{"compound": "DyPaO4", "space_group": "P4/mmm", "method": "DFT-r2SCAN", "volume of the unit cell (6 atoms) [Å³]": 77.04}
{"compound": "La2Y2Sn2O", "space_group": "I4/mmm", "method": "SevenNet-l3i5 (machine-learned potential)", "volume of the unit cell [Å³]": 377.6, "number of formula units Z": 2, "volume per atom [Å³]": 26.97}
{"compound": "LiNb2Te4", "space_group": "P3m1", "method": "optB86b-vdW", "volume of the unit cell (Z = 1) [Å³]": 180.4}
{"compound": "MgAl2Se2S2", "space_group": "P2", "method": "r2SCAN+D3(BJ)-ATM", "volume of the unit cell (7 atoms) [Å³]": 162.3, "volume per atom [Å³]": 23.19}
{"compound": "In3SbS4", "space_group": "P2_1/m", "method": "DFT-r2SCAN", "volume of the unit cell [Å³]": 419.2, "number of atoms in the cell": 16, "volume per atom [Å³]": 26.20}
{"compound": "inverse perovskite Sc3InN", "method": "DFT-PBEsol", "volume of the unit cell [Å³]": 86.03, "number of formula units Z": 1, "volume per atom [Å³]": 17.21}
{"compound": "RhRu2Al3", "space_group": "P-3m1", "method": "DFT-PBE", "volume of the unit cell (6 atoms) [Å³]": 81.02, "volume per atom [Å³]": 13.50}
{"compound": "Sm3Bi7", "space_group": "Immm", "method": "r2SCAN+rVV10", "volume of the unit cell [Å³]": 1246, "number of formula units Z": 4}
{"compound": "Ca6SnSiNF", "space_group": "F-43m", "method": "PET-MAD-S 1.6 (machine-learned potential)", "volume of the unit cell [Å³]": 903.3, "number of formula units Z": 4}
{"compound": "zinc-blende BeS", "space_group": "F-43m", "method": "vdW-DF3-opt2", "volume of the unit cell (8 atoms) [Å³]": 114.2}
{"compound": "Zr2MoAl3", "space_group": "P6_3/mmc", "method": "DFT-r2SCAN", "volume of the unit cell (12 atoms) [Å³]": 215.4}
{"compound": "Co2ZrSi2", "space_group": "I4/mmm", "method": "DFT-PBEsol", "volume of the unit cell [Å³]": 132.2, "number of atoms in the cell": 10}
{"compound": "Ba2SnPbO6", "space_group": "P4/mmm", "method": "DFT-HSE06", "volume of the unit cell [Å³]": 147.8, "number of atoms in the cell": 10}
{"compound": "CaLuAgTe3", "space_group": "R3m", "method": "DFT-r2SCAN", "volume of the unit cell (hexagonal axes) [Å³]": 566.8, "number of formula units Z": 3, "volume per atom [Å³]": 31.49}
{"compound": "CuAg3In2", "space_group": "P1", "method": "PET-OMat-S (machine-learned potential)", "volume of the unit cell [Å³]": 111.3, "number of atoms in the cell": 6}
{"compound": "BaSrIn2O6", "space_group": "Fm-3m", "method": "MACE-MPA-0 (machine-learned potential)", "volume of the unit cell (40 atoms) [Å³]": 614.3}
{"compound": "AgAl3Bi2Te2", "space_group": "P-4m2", "method": "PET-MAD-S 1.6 (machine-learned potential)", "volume of the unit cell [Å³]": 253.0, "number of atoms in the cell": 8}
{"compound": "ZnScGaO4", "space_group": "R3m", "method": "DFT-r2SCAN", "volume of the unit cell (hexagonal axes) [Å³]": 236.5, "number of atoms in the cell": 21}
{"compound": "MgIn", "space_group": "Cm", "method": "DFT-r2SCAN", "volume of the unit cell (Z = 6) [Å³]": 280.9}
{"compound": "TaWMo4", "space_group": "P-3m1", "method": "GAM", "volume of the unit cell [Å³]": 96.72, "number of formula units Z": 1}
{"compound": "Ag3ScZrTe5", "space_group": "C2/m", "method": "r2SCAN+rVV10", "volume of the unit cell (80 atoms) [Å³]": 2193}
{"compound": "InSbF6", "space_group": "R-3", "method": "r2SCAN+rVV10", "volume of the unit cell (hexagonal axes, Z = 3) [Å³]": 364.8, "volume per atom [Å³]": 15.20}
{"compound": "NbWS2Se2", "space_group": "Pmm2", "method": "PBE+D3(BJ)", "volume of the unit cell (Z = 2) [Å³]": 230.0, "volume per atom [Å³]": 19.16}
{"compound": "Sr2Hg3Al", "space_group": "P-6m2", "method": "PET-MAD-S 1.6 (machine-learned potential)", "volume of the unit cell [Å³]": 167.6, "number of atoms in the cell": 6}
{"compound": "Na2Zn2Al7P9", "space_group": "P3m1", "method": "r2SCAN+rVV10", "volume of the unit cell [Å³]": 400.2, "number of formula units Z": 1, "volume per atom [Å³]": 20.01}
{"compound": "BaSr3O4", "space_group": "Amm2", "method": "DFT-PBEsol", "remark": "doubtful: two programs disagree under PBEsol", "volume of the unit cell [Å³]": 372.2, "number of formula units Z": 2}
{"compound": "ScBi", "space_group": "Pm-3m", "method": "DFT-r2SCAN", "volume of the unit cell (2 atoms) [Å³]": 51.26}
{"compound": "CsRbAu2S4", "space_group": "P4/m", "method": "DFT (LDA)", "volume of the unit cell [Å³]": 204.3, "number of formula units Z": 1}
{"compound": "CdO", "space_group": "Fm-3m", "method": "AM05", "volume of the unit cell (8 atoms) [Å³]": 104.8}
{"compound": "PdSn", "space_group": "Pnma", "method": "rMS-RPBEl", "volume of the unit cell [Å³]": 154.5, "number of formula units Z": 4}
{"compound": "RuCuAl4", "space_group": "P4/mmm", "method": "PET-OMat-S (machine-learned potential)", "volume of the unit cell (6 atoms) [Å³]": 101.0}
{"compound": "NaAgIBr", "space_group": "R3m", "method": "rSCAN", "volume of the unit cell (hexagonal axes) [Å³]": 339.6, "number of formula units Z": 3}